Simulation summary

| Formula | Symmetry | Functional | Reflectance (450 nm) [%] | Reflectance (550 nm) [%] | Reflectance (633 nm) [%] | Reflectance (650 nm) [%] |
|---|---|---|---|---|---|---|
| MgTiIr4Zn2 | P4/mmm | r2SCAN meta-GGA | 54 | 53 | 48 | 48 |
| LaAu3Zn4 | P4/mmm | r2SCAN meta-GGA | 61 | 65 | 72 | 73 |